Simulation summary

Compound	Symmetry	Theory	Remark	Result
ZrAg4	I4/m	r2SCAN meta-GGA	-	volume of the unit cell 179.7 Å³; number of formula units Z 2
hexagonal CsInO2	P6_3/mmc	r2SCAN meta-GGA	-	volume of the unit cell 135.7 Å³; number of atoms in the cell 8; volume per atom 16.96 Å³
monoclinic Be5Co3O8	C2	r2SCAN+U	-	volume of the unit cell (32 atoms) 272.3 Å³
orthorhombic C3H20N4S10	Fmm2	HSE06+D3(BJ)	-	volume of the unit cell (Z = 4) 2012 Å³
rhombohedral YbFe2O4	R-3m	SOGGA11	-	volume of the unit cell (hexagonal axes) 258.6 Å³; number of atoms in the cell 21
SnP2S6	Fdd2	r2SCAN+rVV10	-	volume of the unit cell (Z = 8) 1850 Å³; volume per atom 25.70 Å³
hexagonal Sc5Si3	P6_3/mcm	DFT (PBEsol)	-	volume of the unit cell (16 atoms) 305.0 Å³
orthorhombic SmCuTeS	Pbca	r2SCAN meta-GGA	-	volume of the unit cell 727.0 Å³; number of formula units Z 8
orthorhombic Cu3AsSe4	Pmm2	DFT (PBEsol)	-	volume of the unit cell 169.7 Å³; number of formula units Z 1; volume per atom 21.21 Å³
tetragonal LaScHfO5	I4/mmm	r2SCAN meta-GGA	-	volume of the unit cell 518.4 Å³; number of formula units Z 4; volume per atom 16.20 Å³
Ge3Sn3Si2	Cm	MACE-MPA-0 (machine-learned potential)	-	volume of the unit cell 423.5 Å³; number of formula units Z 2; volume per atom 26.47 Å³
orthorhombic GaAlNSb	Pmm2	DFT-LDA	-	volume of the unit cell (Z = 1) 71.78 Å³
orthorhombic TiP2S6	Fdd2	DFT (PBEsol)	-	volume of the unit cell 1852 Å³; number of atoms in the cell 72
CuAu-type CuInS2	-	r2SCAN meta-GGA	-	volume of the unit cell (Z = 1) 84.84 Å³
orthorhombic PdPt2Se3	Pccm	HSE06 hybrid DFT	-	volume of the unit cell 236.4 Å³; number of atoms in the cell 12
TiAg	Pmma	DFT (PBEsol)	-	volume of the unit cell 65.19 Å³; number of formula units Z 2
tetragonal CoPt6In	P4/mmm	BEEF-vdW	not the ground state	volume of the unit cell (Z = 1) 127.7 Å³
ZrZnGa	F-43m	rMS-RPBEl	-	volume of the unit cell 225.4 Å³; number of atoms in the cell 12; volume per atom 18.78 Å³
rhombohedral SrTa3C6	R3m	DFT (PBE)	-	volume of the unit cell (hexagonal axes, Z = 3) 377.3 Å³
cubic Ni2AgIn	Fm-3m	DFT-LDA	-	volume of the unit cell (16 atoms) 219.3 Å³
tetragonal Ca2Ir3As4	P4mm	r2SCAN meta-GGA	-	volume of the unit cell 171.8 Å³; number of atoms in the cell 9
TiAlBrCl5	P1	MACE-MPA-0 (machine-learned potential)	-	volume of the unit cell (8 atoms) 187.6 Å³; volume per atom 23.45 Å³
cubic Zr8C5	P4_332	r2SCAN meta-GGA	-	volume of the unit cell 840.8 Å³; number of formula units Z 4
orthorhombic PdSe2	Pbca	rev-vdW-DF2	-	volume of the unit cell 241.4 Å³; number of formula units Z 4; volume per atom 20.12 Å³